Simulation summary

bcc W(110)/pyrochlore Ca₂Nb₂O₇(110) was studied in r2SCAN+rVV10 (remark: this method failed a lab check: work of separation), where its work of separation equals 1.09 J m-2. Within r2SCAN+rVV10, In2SnSe4 in C2/m is found to have an electric field gradient V_zz at In of -4.12 ×10²¹ V/m², a η_Q(In) of 0.52, a size of the In NMR quadrupolar coupling C_Q of 76.9 MHz, a position of the highest-frequency peak in the indium NQR spectrum of 12.5 MHz, an electric field gradient V_zz at Sn of 3.19 ×10²¹ V/m² and a η_Q(Sn) of 0.48.